formula, symmetry, functional, result
PbAl₃, #221, EAM (force field), unit cell volume 86.14 Å³; number of formula units Z 1; volume per atom 21.54 Å³
RuCo5, Cmmm, MACE-MPA-0 (machine-learned potential), cell volume (Z = 2) 137.9 Å³; volume per atom 11.49 Å³
Zn₁₇Ba₂, #166, DFT-r2SCAN, "cell volume V (hexagonal axes, Z = 3) 995.8 Å³"
NbScO₄, #65, DFT-r2SCAN, volume of the unit cell 143.0 Å³; number of atoms in the cell 12
Th₃CaN₄, #221, r²SCAN+rVV10, unit cell volume (8 atoms) 133.4 Å³
SnLiAs, #156, rev-vdW-DF2, unit cell volume (Z = 1) 72.01 Å³
RuTaZr₂O₈, #44, DFT-PBEsol, unit cell volume (24 atoms) 286.6 Å³
4H-Si, -, TPSS, cell volume V (8 atoms) 161.8 Å³
Nb5B6, Cmmm, CHGNet 0.3.0 (machine-learned potential), conventional cell volume (22 atoms) 241.1 Å³; volume per atom 10.96 Å³
Sn₈C₇Ge, #156, DFT (LDA), volume of the unit cell 274.1 Å³; number of atoms in the cell 16
Ca3YLu2Rh6, Cmmm, DFT-HSE06, conventional cell volume 468.3 Å³; number of atoms in the cell 24
CuAu₇, #69, EAM (force field), unit cell volume 523.7 Å³; number of atoms in the cell 32; volume per atom 16.37 Å³